HSE06+SOC gives electrons in AgBF4 in Pnma a Seebeck coefficient at 600 K (doping 1e+18 per cm³) of -522 μV/K, a Seebeck coefficient at 600 K (doping 1e+19 per cm³) of -326 μV/K and a Seebeck coefficient at 600 K (doping 1e+20 per cm³) of -145 μV/K. r2SCAN+SOC predicts that electrons in Ba2HfZrS6 in Fm-3m (remark: The undoped crystal's own electrons and holes change the coefficient by 10 μV/K or more up to 10¹⁸ per cm³ at 900 K, and the second set's often at heavier doping and lower temperature too. Those values hang on the gap, and on giving electrons and holes the same relaxation time. r2SCAN usually makes a gap too narrow. HSE06 gives these bands a gap of 1.25 eV) has a Seebeck coefficient at 600 K (doping 1e+18 per cm³) of -582 μV/K, a Seebeck coefficient at 600 K (doping 1e+19 per cm³) of -387 μV/K, a Seebeck coefficient at 600 K (doping 1e+20 per cm³) of -207 μV/K and a Seebeck coefficient at 600 K (doping 1e+21 per cm³) of -68 μV/K. r2SCAN+SOC gives holes in calcium titanium tin oxide (Ca$_{2}$Ti$_{2}$SnO$_{8}$) in C2/m, no. 12 a Seebeck coefficient at 600 K (doping 1e+18 per cm³) of 842 μV/K, a Seebeck coefficient at 600 K (doping 1e+19 per cm³) of 644 μV/K, a Seebeck coefficient at 600 K (doping 1e+20 per cm³) of 446 μV/K and a Seebeck coefficient at 600 K (doping 1e+21 per cm³) of 249 μV/K. r2SCAN+SOC gives holes in chalcopyrite AgGaSe$_{2}$ (remark: The undoped crystal's own electrons and holes change the coefficient by 10 μV/K or more up to 10¹⁸ per cm³ at 900 K, and the second set's often at heavier doping and lower temperature too. Those values hang on the gap, and on giving electrons and holes the same relaxation time. r2SCAN usually makes a gap too narrow. HSE06 gives these bands a gap of 1.41 eV) a Seebeck coefficient at 600 K (doping 1e+18 per cm³) of 602 μV/K, a Seebeck coefficient at 600 K (doping 1e+19 per cm³) of 407 μV/K, a Seebeck coefficient at 600 K (doping 1e+20 per cm³) of 235 μV/K and a Seebeck coefficient at 600 K (doping 1e+21 per cm³) of 112 μV/K.